DFT (r2SCAN) gives Pt3InB (space group R-3m) an average interband ε₂ between 800 and 2500 nm of 32.
DFT (r2SCAN) gives rhombohedral SnCaN2 (space group R-3m, No. 166) a VB1–VB2 splitting of 0.00 eV.
SevenNet-l3i5 (machine-learned potential) predicts that Mg6Pd4ZnCdSi4 (space group Cm) (remark: without LO-TO splitting) has a maximum zone-center phonon frequency (no LO-TO splitting) of 332 cm^-1.
r²SCAN+rVV10 gives P63/mmc GaSe(0001) on P42/mnm MgF2(110) a work per unit area to separate the interface into two free surfaces of 0.24 J m⁻², a minimum atom–atom distance between film and substrate of 3.04 Å and an interface dipole barrier of -0.10 eV.
DFT (r2SCAN) gives LuPtIn (space group P-62m) a Vzz at the Lu nucleus of 8.83 ×10²¹ V/m², a Lu-site field-gradient asymmetry parameter of 0.28, a magnitude of e²qQ/h at the Lu site of 745 MHz, a highest NQR transition frequency for Lu of 158 MHz, a Vzz at the In nucleus of 5.10 ×10²¹ V/m² and an In-site field-gradient asymmetry parameter of 0.57.
DFT (r2SCAN) predicts that Si substituting for Ga complexed with P substituting for N in hexagonal GaN has a ΔE relative to the closest pair (lowest found, q = +1, d = 3.23 Å) of 0.22 eV, a ΔE relative to the closest pair (lowest found, q = +1, d = 3.73 Å) of 0.04 eV, a ΔE relative to the closest pair (lowest found, q = +1, d = 3.74 Å) of -0.02 eV and a ΔE relative to the closest pair (lowest found, q = +1, d = 4.54 Å) of -0.12 eV.
hybrid DFT (HSE06) predicts that tetragonal SnIn2ZnAs4 (space group I-42m, No. 121) has a magnetization M of 0.0 μB/atom.
r²SCAN+rVV10 gives TlErP2Se6 (space group P21) (at 600 K) a phonon thermal conductivity of 0.41 W/(m·K), a κ_lat without phonon-isotope scattering of 0.41 W/(m·K), a phonon thermal conductivity κph in grains of size 100 nm of 0.36 W/(m·K), a lattice component of thermal diffusivity of 0.26 mm²/s, a heat capacity at constant volume (Cv) of 1.58 MJ/(m³ K) and a heat-capacity-weighted phonon–phonon linewidth in per cent of frequency of 5.2.
r²SCAN+rVV10 with HSE06 band edges gives Ti substituting for Ge in triclinic Ge4Se3S (space group P-1, No. 2) (2i site at (0.24, 0.62, 0.62)) a (+/0) donor level above the valence band of 0.63 eV, a donor ionization energy (+/0) of 0.82 eV, an acceptor ionization energy (0/-) of 1.20 eV and a (0/-) acceptor level below the conduction band of 0.25 eV.
DFT (r2SCAN) predicts that orthorhombic AgAsS (010) (space group Pnma, No. 62) (AgAsS-terminated, with AgAsS beneath) has a calculated energy gap at the surface of 0.00 eV.
r²SCAN+U predicts that orthorhombic FeMgSiO4 (space group Pnma, No. 62) has a stiffness coefficient c11 of 182 GPa, a stiffness coefficient c12 of 91.5 GPa, a stiffness coefficient c13 of 84.2 GPa, a stiffness coefficient c22 of 258 GPa, a stiffness coefficient c23 of 85.2 GPa and a stiffness coefficient c33 of 292 GPa.
HSE06+SOC predicts that electrons in hexagonal Li3P (space group P63/mmc) has a S at carrier concentration 1e+18 cm⁻³ and T = 300 K of -399 uV/K, a S at carrier concentration 1e+19 cm⁻³ and T = 300 K of -209 uV/K and a S at carrier concentration 1e+20 cm⁻³ and T = 300 K of -66 uV/K.